DFT results

Compound, Space group, System, Theory, Mean tensile surface stress (τ11 + τ22)/2 [N/m]
Rb₂CdCl₄ (rubidium cadmium chloride), "I4/mmm, #139", "(110)-oriented surface, outermost layer a half layer of Cl, subsurface Rb₂CdCl₂", r2SCAN+rVV10, 0.3
Y₂Se₂S (010) surface, "Immm, #71", "outermost layer Y₂Se₂S, subsurface Y₂Se₂S", r2SCAN+rVV10, 0.5
Rb₄Au₇Sn₂ intermetallic, "R-3m, #166", "(10-11)-oriented surface, outermost layer a half layer of Au, subsurface RbAu", r2SCAN, 0.4
Sr₂LaPtO₆ (strontium lanthanum platinum oxide), "P2₁/c, #14", "(010)-oriented surface, outermost layer O, subsurface O and Sr", r2SCAN, 0.1
Sr3As4, Fdd2, "(010) surface, ending in SrAs over SrAs2", r2SCAN+rVV10, 0.7
cubic TiC (110) surface, -, "outermost layer TiC, subsurface TiC", r2SCAN, 1.0
Sc4SiTe3, P2/c, "(010) surface, ending in 2 Te over 2 Sc", r2SCAN, 1.1
vacancy-ordered double perovskite Rb₂TiBr₆ (111) surface, -, "outermost layer RbBr₃, subsurface Ti", r2SCAN+rVV10, 0.1
MnFeGa intermetallic, "Pnma, #62", "(001)-oriented surface, outermost layer Mn, subsurface Ga", r2SCAN, 2.1
Ti₃NbO₈ (titanium niobium oxide), "P2/m, #10", "(100)-oriented surface, outermost layer a half layer of O, subsurface a half layer of Ti, a half layer of O and O", r2SCAN+U, -0.1
SrZn2As2, P-3m1, "(0001) surface, ending in Zn over As", r2SCAN, 0.7
Ge₅Te₄Se (11-1) surface, "C2/m, #12", "outermost layer a half layer of Se, subsurface Ge", r2SCAN+rVV10, -0.3
Heusler Pd₂TiAl (100) surface, -, "outermost layer a half layer of Pd, subsurface TiAl", r2SCAN, 3.0
C15 ThMg₂ (100) surface, -, "outermost layer a half layer of Mg, subsurface Th", r2SCAN, 0.6
MgRh₄ intermetallic, "I4/m, #87", "(110)-oriented surface, outermost layer a half layer of Mg, subsurface Rh", r2SCAN, 2.0
LaPdSb (lanthanum palladium antimonide), "P6₃/mmc, #194", "(10-12)-oriented surface, outermost layer PdSb, subsurface 2 La", r2SCAN+rVV10, 1.3